r2SCAN predicts that CdZnAs₄ in Cc has a heat of formation of -0.2 eV per atom. rev-vdW-DF2 gives GeAs3Se6 in R3 a heat of formation of -0.1 eV per atom. r2SCAN gives VSb in Pnma a heat of formation of -0.3 eV per atom. PET-OMAD-S (machine-learned potential) predicts that ZrTaTi2Si4 in Pm has a heat of formation of -0.8 eV per atom. SCAN predicts that Ti₄AlGeC₂ in P6̄m2 (remark: doubtful: it includes the strain energy of another functional's geometry) has a heat of formation of -0.9 eV per atom. r²SCAN+U predicts that Gd₇ScMo₆O₃₀ in R3̄ has a heat of formation of -2.9 eV per atom. HSE06+D3 gives B2O3NH3 in P21 a heat of formation of -1.5 eV per atom. r2SCAN predicts that YAgZn₁₀ in Pmmm has a heat of formation of -0.1 eV per atom.